PBEsol+DMFT run on α-titanium monoxide finished: largest lasting magnetic moment of any d shell in the paramagnetic regime = 0.161 μ_B, largest instantaneous d-shell moment m_inst = 1.475 μ_B, quasiparticle mass enhancement = 1.316